Task: estimate the HSE06 result for C₁₂H₁₅NO₈S (No. 4).
Answer: calculated energy band gap 6.5 eV

Task: estimate the HSE06 result for LiLa2AgO2Te2 (P-4m2).
Answer: V/N 22 A^3/atom

When CrSiTe3 (R-3) is measured, the density is 5.621 g/cm³ (hexagonal, calculated from X-ray cell).
Q: What does r2SCAN+rVV10 give for CrSiTe₃ (No. 148)?
A: The energy above hull (E_hull) is 0.0 meV/atom, the cohesive energy of the solid is 3.54 eV per atom, the crystal density is 5.51 g/cc and the ΔEf with SOC is -0.319 eV per atom.

Q: What does r2SCAN+rVV10 give for Y2Sb (P4/nmm)?
A: The Js is 0.036 T and the electron spin polarisation at εF is 21 %.

Q: What does r2SCAN give for Nb₇Zn₆ (No. 166)?
A: The volume-normalised absorption cross-section of a small spherical particle in water over 400–700 nm is 11 μm²/μm³ and the volume-normalised absorption cross-section of a small spherical particle in water over 700–1350 nm is 3.6 μm²/μm³.

Q: What does PBEsol give for CsKS (No. 131) (with the lattice vectors of CsRbS)?
A: The minimum optical phonon frequency ω_min at the Γ point (imaginary modes negative) is 35.29 cm⁻¹.

Q: What does r2SCAN give for La2IrSi3 (P6/mmm)?
A: The La 5d contribution to N(EF) in states per eV per La atom is 0.42, the La 4f contribution to N(EF) in states per eV per La atom is 0.053, the Ir 5d contribution to N(EF) in states per eV per Ir atom is 0.29 and the Si 3p contribution to N(EF) in states per eV per Si atom is 0.17.

Q: What does rev-vdW-DF2 give for AgAuGa₂O₄ (No. 5)?
A: The direction-averaged hole mass mh (harmonic mean) is 1.042 mₑ.

Task: estimate the r2SCAN+rVV10 and r2SCAN result for SrLaCuSe₂S (No. 63).
Answer: conduction-band Fröhlich electron–phonon coupling constant 1.59, conduction-band polaron binding energy 41 meV, polaron mass for electrons 0.91 mₑ, hole Fröhlich parameter αh 1.92, stabilisation energy of the hole polaron 50 meV and hole polaron effective mass 1.6 mₑ

Task: estimate the r2SCAN+rVV10 result for CaNpCl₆ (No. 148).
Answer: electron density-of-states effective mass 11 mₑ, conduction band effective density of states Nc at 300 K 9.6e+20 cm^-3, separation between the lowest conduction band and the next one of the same spin 0.00 eV, absolute energy difference between the majority- and minority-spin conduction band edges 0.54 eV, effective mass of holes 14 mₑ and hole DOS mass mdh 11 mₑ

Q: What does HSE06 give for LiMgPtBi (No. 216)?
A: The c44 is 38.24 GPa, the isotropic Poisson ratio (VRH) is 0.372, the longitudinal sound velocity vl (polycrystalline) is 3.389 km/s, the polycrystalline transverse sound velocity is 1.532 km/s and the θD from the mean sound velocity is 195.4 K.

Task: estimate the r2SCAN result for TlCaIO₆ (No. 163).
Answer: average Bader volume of Tl 16.0 Å³, average Bader volume of Ca 12.6 Å³, average Bader volume of I 8.4 Å³ and average Bader volume of O 14.8 Å³

Q: What does r2SCAN shifted to the HSE06 gap give for BaYF6 (P-1)?
A: The calculated optical absorption onset relative to Eg is 0.29 eV, the E_onset (direct absorption, α = 10/μm) is 3.16 eV, the direct optical absorption coefficient α at λ = 589 nm is 0.00 per μm and the ideal solar cell efficiency for a 0.5 μm thick absorber with direct absorption only is 4.7 %.

Q: What does r2SCAN give for ZrPdGe (No. 62)?
A: The root-mean-square displacement of Zr along one axis at 298 K is 0.066 Å, the root-mean-square displacement of Pd along one axis at 298 K is 0.072 Å and the root-mean-square displacement of Ge along one axis at 298 K is 0.068 Å.

Q: What does r2SCAN give for CaCoC (No. 14)?
A: The density of states at the Fermi energy is 0.14 per eV per atom.

Task: estimate the r2SCAN result for Rh in dilute solid solution in CrNiP (No. 62) (remark: it replaces Cr; with a chemical potential of -0.87 eV for the replaced atom).
Answer: ΔH_sol (elemental solute reference) -0.72 eV

Q: What does r2SCAN shifted to the HSE06 gap give for RbEu(SO₄)₂ (No. 15)?
A: The zero-frequency electronic refractive index is 1.66, the optical dielectric constant is 2.77, the index of refraction n for 589 nm light is 1.71, the birefringence Δn at long wavelengths is 0.074, the optical birefringence at 589 nm is 0.100 and the Abbe number Vd is 12.

Q: What does r2SCAN + SOC give for Sc4FeCo (P4/mmm)?
A: The mL(Co) with spins along the c direction is 0.043 μ_B and the Co orbital moment for magnetization along the a axis is 0.044 μ_B.

Task: estimate the r2SCAN + SOC result for holes in CaMg2F6 (C2/m) (remark: The holes are so heavy that they may hop rather than move in bands, which the calculation assumes).
Answer: maximum power factor divided by relaxation time at 300 K 13 ×10¹⁰ W/(m K² s), maximum power factor divided by relaxation time at 600 K 13 ×10¹⁰ W/(m K² s) and maximum power factor divided by relaxation time at 900 K 13 ×10¹⁰ W/(m K² s)

Task: estimate the WC result for VW₄Ge₂Si₈ (No. 42).
Answer: electronic DOS in a window of about ±0.4 eV centered on the Fermi energy 0.242 states/eV per atom

Q: What does r2SCAN+rVV10 give for a-Zr₂₆.₁Al₆.₂Si₂.₁O₆₅.₆ (remark: a learned potential made the glass)?
A: The mass per unit volume is 5.019 g/cc, the Young's modulus (Y) is 137.789 GPa, the average cation coordination number is 5.985, the mean bond length is 2.067 Å and the ΔE_form is -3.542 eV per atom.

Task: estimate the r2SCAN result for SrNiRuP2 (I-4m2).
Answer: unscreened free-carrier plasma energy ħω_p 3.98 eV, unscreened plasma energy (minimum over polarisation directions) 2.91 eV, lowest plasmon energy 16.52 eV, absorptance averaged over the solar spectrum in the opaque limit 50 %, daylight transmission at 10 nm thickness 38 % and width of the photon-energy range with hyperbolic dispersion 0.00 eV

Q: What does r2SCAN + SOC give for SrLa₃Mn₃CrO₁₂ (No. 146)?
A: The spin-only magnetisation is 0.40 T.

Q: What does MS2 give for BeCd₃Te₂Se₂ (No. 35) (remark: doubtful: it includes the strain energy of another functional's geometry)?
A: The BeCd₃Se₄–BeCd₃Te₄ mixing energy (P4̄3m endmembers as reference) is 16.36 meV/atom.